Compound & Symmetry & Case & Functional & Optimal orientation-averaged p-type S²σ from a model fitted to full e-ph matrix elements [μW/(cm K²)] \\
\hline
KLiTe (potassium lithium telluride) & P4/nmm & carriers: holes & a model fitted to full electron-phonon transport (PBEsol, on bands fitted to HSE06's, with spin-orbit coupling) & 3.1 \\